SnFeCo$_{2}$O$_{6}$ (R3) by r2SCAN+U => shear modulus G 89.6 GPa, elastic modulus (E) 234 GPa, negative ratio of transverse to axial strain 0.30, theoretical density 6.25 g cm⁻³, inverse volume compressibility 198 GPa, universal elastic anisotropy index 0.04
CoLa$_{2}$Ge$_{3}$ (P6/mmm) by r2SCAN => shear modulus G 59.7 GPa, elastic modulus (E) 144 GPa, negative ratio of transverse to axial strain 0.21, theoretical density 6.86 g cm⁻³, inverse volume compressibility 81.3 GPa, universal elastic anisotropy index 0.11
ordered Mg$_{0.75}$Zn$_{0.25}$Pt$_{3}$ (P4/mmm) by r2SCAN => shear modulus G 82.7 GPa, elastic modulus (E) 220 GPa, negative ratio of transverse to axial strain 0.33, theoretical density 17.1 g cm⁻³, inverse volume compressibility 212 GPa, universal elastic anisotropy index 0.61
Ga$_{5}$Se$_{7}$ (R$\bar{3}$) by r2SCAN+rVV10 => shear modulus G 19 GPa, elastic modulus (E) 49 GPa
Ta2V3Ge (P63/mmc) by r2SCAN => shear modulus G 70 GPa, elastic modulus (E) 189 GPa
Ru$_{4}$WSc$_{3}$ (R$\bar{3}$m) by r2SCAN => shear modulus G 97.0 GPa, elastic modulus (E) 249 GPa, negative ratio of transverse to axial strain 0.28, theoretical density 9.47 g cm⁻³, inverse volume compressibility 192 GPa, universal elastic anisotropy index 0.24
Ga$_{3}$IrMg$_{3}$ (C2/m) by r2SCAN => shear modulus G 24.0 GPa, elastic modulus (E) 64.1 GPa, negative ratio of transverse to axial strain 0.34, theoretical density 6.07 g cm⁻³, inverse volume compressibility 61.0 GPa, universal elastic anisotropy index 2.6
LaAuIn (P-62m) by r2SCAN => shear modulus G 34.9 GPa, elastic modulus (E) 91.1 GPa, negative ratio of transverse to axial strain 0.30, theoretical density 9.81 g cm⁻³, inverse volume compressibility 77.1 GPa, universal elastic anisotropy index 0.32
Ga2CS (I-42d) by r2SCAN => shear modulus G 71 GPa, elastic modulus (E) 177 GPa
MnCu$_{4}$Te$_{4}$ (C2/m) by r2SCAN+U => shear modulus G 17 GPa, elastic modulus (E) 45 GPa
PdYAs (Pnma) by r2SCAN => shear modulus G 55.3 GPa, elastic modulus (E) 143 GPa, negative ratio of transverse to axial strain 0.29, theoretical density 7.78 g cm⁻³, inverse volume compressibility 113 GPa, universal elastic anisotropy index 0.12
PtP$_{2}$O$_{7}$ (P2$_{1}$/c) by r2SCAN => shear modulus G 48.3 GPa, elastic modulus (E) 123 GPa, negative ratio of transverse to axial strain 0.27, theoretical density 5.02 g cm⁻³, inverse volume compressibility 85.2 GPa, universal elastic anisotropy index 1.9 [experimental value: PtP2O7 (phase not stated): density 4.85 g/cm³]